formula & symmetry & method & remark & total magnetic moment [μB per formula unit] \\
\hline
Ti-Rh-Co compound TiRh₂Co & C2/m, No. 12 & r²SCAN & another spin order may be lower & 2.41 \\